Simulation summary

Formula & Symmetry & Case & Theory & Migration barrier in all three directions [eV] \\
\hline
GaAlO3 & R32 & O migration by the vacancy mechanism, charge: -2, path: the easiest that leads in all three directions & r2SCAN on a learned potential's paths & 1.60 \\
magnesium sesquicarbide & C2/m & migration of the Mg interstitial, ion charge: 2, path: the easiest that leads in all three directions & r2SCAN on a learned potential's paths & 0.63 \\
La$_{3}$Ir$_{2}$ & R$\bar{3}$ & migration of the La interstitial, path: the easiest that leads in all three directions & r2SCAN on a learned potential's paths & 0.63 \\
Lu2Ge2O7 & P41212 & Lu migration by the vacancy mechanism, charge: 3, path: the easiest that leads in all three directions & r2SCAN on a learned potential's paths & 2.60 \\
Co$_2$NdB$_2$ & #139 & vacancy-mediated B self-diffusion, path: the easiest that leads in all three directions & r2SCAN on a learned potential's paths & 4.53 \\
Sr$_{3}$LaMn$_{2}$W$_{2}$O$_{12}$ & P1 & v$_{Sr}$ migration, ion charge: 2, path: the easiest that leads in all three directions & r2SCAN+U on a learned potential's paths & 2.91 \\